{"compound": "rhombohedral AgBa2O2F", "space_group": "R-3m, no. 166", "method": "HSE06 hybrid DFT", "calculated least direct gap [eV]": 4.13, "calculated band gap with spin-orbit coupling [eV]": 4.07}
{"compound": "ZnTiNb2O8", "space_group": "C2/c", "method": "HSE06 hybrid DFT", "calculated least direct gap [eV]": 4.64, "density [g/cm³]": 5.37, "energy above competing phases [meV/atom]": 11}
{"compound": "trigonal Ru3PtY2Ba6O18", "space_group": "P3m1, no. 156", "method": "HSE06 hybrid DFT", "calculated least direct gap [eV]": 1.45}
{"compound": "triclinic C17H15N3S2", "space_group": "P-1, no. 2", "method": "HSE06 hybrid DFT", "calculated least direct gap [eV]": 3.77, "calculated band gap with spin-orbit coupling [eV]": 3.77}